DFT results

According to r²SCAN with hybrid band edges, an a-AlPO4/GaN stack (remark: a learned potential made the glass) has a valence-band offset ΔEv (barrier for holes) of 1.83 eV.
According to DFT (r2SCAN), CaAgSb (Pnma) has a me* along c of 0.31 m₀, an electron mass parallel to the b-axis of 0.48 m₀ and a me* along a of 1.3 m₀.
At the DFT (r2SCAN) level, SrSi2-type BaSi2 shows a vibrational Helmholtz free energy at 50 K of 35 meV/atom, a vibrational Helmholtz free energy at 100 K of 31 meV/atom, a vibrational Helmholtz free energy at 200 K of 13 meV/atom, a vibrational Helmholtz free energy at 298 K of -15 meV/atom, a vibrational Helmholtz free energy at 600 K of -145 meV/atom and a vibrational Helmholtz free energy at 1000 K of -375 meV/atom.
According to HSE06+BSE, SrMg2P2O8 (R-3) has a binding energy of the lowest zero-momentum exciton of 0.954 eV and an index of refraction n at a wavelength of 589 nm accounting for electron-hole attraction of 1.680.
At the r²SCAN+rVV10 and r²SCAN level, Mg2Cd3TeS4 (I-4m2) shows an electron polaron coupling constant α of 0.624, a conduction-band polaron binding energy of 23 meV and a polaron effective mass m*p (electron) of 0.21 m₀.
At the r²SCAN with HSE06 band edges level, a tin-on-zinc antisite in wurtzstannite Cu2ZnSnS4 (remark: further charges may be stable) shows a zero-phonon line for hole capture in charge state 0 of 0.69 eV, a structural relaxation energy after a defect of charge 0 captures a hole of 0.29 eV, an average phonon energy for hole capture in charge state 0 of 22 meV, a lower bound to the Huang-Rhys S factor for hole capture at a centre in charge state 0 of 12.8, a classical energy barrier for hole capture by multiphonon emission at charge 0 of 0.14 eV and a PL peak position for radiative hole capture by the 0 charge state of 0.40 eV.
According to DFT (PBE), fergusonite SmNbO4 has a formation energy per atom of -3.1 eV per atom.
According to r²SCAN+rVV10, ZrP2Se6 (R3) has an E_hull of 0.0 meV/atom, a cohesion energy of 3.85 eV per atom and a volumetric mass density of 4.26 g/cm3.
According to r²SCAN+rVV10, the 119Sn Mössbauer parameters of PbSn2Po3 (Immm) has a tin isomer shift referenced to SnO2 or CaSnO3 of 3.41 mm/s.
According to HSE06 + spin-orbit coupling, holes in NaBS2 (R-3c) has a maximum PF/τ at 300 K of 8.1 ×10¹⁰ W/(m K² s), a maximum PF/τ at 600 K of 22 ×10¹⁰ W/(m K² s) and a maximum PF/τ at 900 K of 31 ×10¹⁰ W/(m K² s).
According to DFT (r2SCAN), Rb3SrHg2F9 (P-3m1) has an E_hull of 36 meV/atom, a cohesion energy of 3.51 eV per atom, a volumetric mass density of 5.18 g/cm3 and a formation energy E_f calculated with spin–orbit coupling (SOC) of -2.641 eV per atom.
At the BEEF-vdW level, K2TeI4 (I4/mmm) shows an orientationally averaged effective hole mass (harmonic average) of 3.886 m₀, a Voigt–Reuss–Hill shear modulus of 4.12 GPa, a VRH Young's modulus of 10.70 GPa, an elastic modulus C11 of 22.78 GPa and an elastic modulus C12 of 5.01 GPa.
At the DFT (r2SCAN) level, BiMnIn2S6 (P-1) shows a bulk elastic modulus of 56 GPa.
According to DFT (r2SCAN), BaCe2MnS5 (I4/mcm) has a hole effective mass in the ab plane of 22 m₀.
According to r²SCAN + spin-orbit coupling, Sn2OClF (Cmme) has a SOC-induced valence-band spin splitting of 0.00 meV, a spin-splitting parameter α of the valence band of 0.00 eV Å, a conduction-band spin splitting of 0.00 meV and a SOC-induced spin-splitting parameter α (conduction band) of 0.00 eV Å.
According to r²SCAN+U, ZnCr3(SO4)6 (R3) has a volume scaling exponent of the magnetic moment of 0.26 and a bulk modulus (K) of 59.0 GPa.